DFT results

Compound & Space group & Method & Remark & Result \\
\hline
Cd$_{2}$Si$_{2}$AsP$_{3}$ & C2, monoclinic & r2SCAN & - & rigidity modulus 40 GPa; Young's modulus 103.5 GPa \\
NbAl$_{12}$ & Im-3, cubic & RPBE & −1.22 eV and −0.68 eV on other faces & adsorption energy of atomic nitrogen at the GGA-RPBE level -1.16 eV \\